1. FeIn2S4 (iron indium sulfide) in Fd-3m: r2SCAN incompressibility 77 GPa
2. La2ZnIn in Fm-3m: r2SCAN incompressibility 48 GPa
3. ReCoCa2O6 in P21/c: r2SCAN+U incompressibility 152 GPa
4. Zn3Au2NiZr3 in P-62m: r2SCAN incompressibility 139 GPa